Computed values

Within HSE12, rock-salt HgSe [Fm-3m] (started as I4/mmm) (remark: doubtful: it includes the strain energy of another functional's geometry) is found to have a total energy with respect to the NaCl-type structure of -0.020 meV atom⁻¹.